{"formula": "Nb4Ga2C", "sg": "Fd-3m", "xc": "r²SCAN", "energy above the convex hull [meV/atom]": 54, "cohesion energy [eV atom⁻¹]": 6.06, "D(EF) [per eV per atom]": 0.32, "γ_band [mJ/(mol K²)]": 5.18, "density [g/cm³]": 8.18}
{"formula": "MoGe", "sg": "P4/nmm", "xc": "PET-OMAD-S (machine-learned potential)", "frequency of the lowest Γ-point optical mode (negative values denote imaginary frequencies) [cm-1]": 160.6, "mean coefficient of linear thermal expansion at room temperature [ppm/K]": 8.406, "Gruneisen gamma at room temperature": 1.820, "constant-pressure heat capacity at room temperature [J/(mol K)]": 47.24, "absolute entropy at 298.15 K [J/(mol K)]": 59.20}
{"formula": "LaCo2Ga2", "sg": "I4/mmm", "xc": "r²SCAN", "energy above the convex hull [meV/atom]": 145, "cohesion energy [eV atom⁻¹]": 4.16, "D(EF) [per eV per atom]": 0.58, "γ_band [mJ/(mol K²)]": 6.85, "density [g/cm³]": 7.39}
{"formula": "Zn2CuMg2", "sg": "Cmc2_1", "xc": "r²SCAN", "energy above the convex hull [meV/atom]": 74, "cohesion energy [eV atom⁻¹]": 2.16, "D(EF) [per eV per atom]": 0.23, "γ_band [mJ/(mol K²)]": 2.70, "density [g/cm³]": 4.95}